DFT results

La2RhIrB2N2 [P-4m2]
functional: r2SCAN
colour CIELAB (L*): 70
colour CIELAB (a*): 0.00
colour CIELAB (b*): 1
colour CIELAB (C*): 1

monoclinic Ca2 Ga6 Pd1 [C2/m]
functional: r2SCAN
colour CIELAB (L*): 84
colour CIELAB (a*): -1
colour CIELAB (b*): 2
colour CIELAB (C*): 2